{"formula": "Mn2FePt2Ni7", "sg": "Cmmm", "xc": "r2SCAN meta-GGA", "average DOS within approximately ±0.4 eV of the Fermi level [states/eV per atom]": 0.523, "DOS spin polarization near EF [%]": -31.25, "largest local spin magnetic moment μ_spin [μB]": 3.778}
{"formula": "Nb6PtGe", "sg": "Pm-3", "xc": "r2SCAN meta-GGA", "calculated bandgap [eV]": 0.00}
{"formula": "r-Al2Ti", "case": "T = 300 K", "xc": "r2SCAN meta-GGA", "third-order force as a percentage of the second-order force for classical thermal displacements": 13, "percentage contribution of four-phonon processes to the scattering of heat-carrying phonons": 9, "Wigner coherence term as a percentage of total κL": 2}
{"formula": "AgK5Sb2", "sg": "R-3m", "xc": "r2SCAN with spin–orbit coupling", "SOC-induced valence-band spin splitting [meV]": 0.00, "α (VB spin splitting) [eV Å]": 0.00, "conduction-band spin splitting Δc [meV]": 0.00, "k-linear conduction-band spin-splitting coefficient [eV Å]": 0.00}